We ran r2SCAN+rVV10 on CsYHgTe3 (space group Cmcm) (gap: own, wavelength: 2000, thickness: 500) and found that its birefringence at 2000 nm is 0.311.